Ca2BiSbO6 in R3, #146 by r2SCAN => highest polar longitudinal frequency 662 cm-1